Computed values

crystal  symmetry  case  functional  remark  net magnetization [Bohr magnetons per atom]
monoclinic CrIrSe4  P2_1/c, no. 14  -  r2SCAN  -  0.25
Ca2GeN2  P42/mbc  -  r2SCAN  -  0.00
tetragonal W2MnB2  P4/mbm, no. 127  -  r2SCAN  -  0.00
MgFeGaO4  P4122  -  r2SCAN+U  -  0.00
hexagonal barium platinate  P6_3cm, no. 185  -  r2SCAN  -  0.00
rhombohedral Ag2PbBi2Te2  R-3m, no. 166  -  r2SCANh  -  0.00
monoclinic SrAu(SeO3)2  C2/c, no. 15  -  r2SCAN  -  0.00
monoclinic HgIn2PaBr6  C2, no. 5  -  r2SCAN+rVV10  -  0.10
Ba2RuPbS6  P4/mmm  at 1 GPa  r2SCAN  -  0.31
monoclinic Pt3AgO  P2/m, no. 10  -  r2SCAN  -  0.00
trigonal RuAg2Cu3  P3m1, no. 156  +1.2% biaxial strain parallel to (0001)  r2SCAN  doubtful  0.18
monoclinic V2O3F3  C2, no. 5  -  r2SCAN+U  -  0.00
ZnCoGeO4  Cmcm  -  r2SCAN+U  -  0.00
monoclinic Ba2YWO6  C2/m, no. 12  -  r2SCAN+U  -  0.00
tetragonal MnPd4Cu4  I4/mmm, no. 139  -  r2SCAN  -  0.51
YCoTiI7  C2/m  -  r2SCAN+U+rVV10  the magnetic order is undecided  0.00